Simulation summary

Crystal & Symmetry & System & Theory & Electronic heat capacity coefficient γ [mJ/(mol K²)] \\
\hline
BaCaCo2Si2 & P4mm, no. 99 & - & PBEsol+DMFT & 8.922 \\
ordered W0.8Mo0.2 & I4/m, no. 87 & (100)-oriented surface, 7.0 Å thick layer & PBEsol+DMFT & 1.984 \\